Simulation summary

When Mg2MnO4 (Cmmm) is calculated with r2SCAN+U, the highest spin moment in any atom-centred sphere is 2.66 μ_B.
When Y4Sb2AsS (P2/m) is calculated with r2SCAN+rVV10, the absolute value of eQV_zz/h at the sulfur nucleus is 2.00 MHz and the highest nuclear quadrupole resonance frequency of sulfur is 1.15 MHz.
When N-site C in Tb3ONSe2 (C2/m) (in the growth environment that most promotes this defect) is calculated with r2SCAN with HSE06 band edges, the E_f(q = 0, EF = E_VBM) is 1.91 eV and the E_f(q = -1, EF = E_VBM) is 3.47 eV.
We ran HSE on Pb3Sb2O8 (C2/m) and found that its calculated Eg (direct) is 3.343 eV.